Hf$_{2}$Ti$_{2}$C$_{3}$ [R-3m, No. 166]; PBEsol with the coupling to phonons; γ 8.09 mJ/(mol K²)
NbSiAs [P4/nmm, No. 129]; PBEsol with the coupling to phonons; γ 1.51 mJ/(mol K²)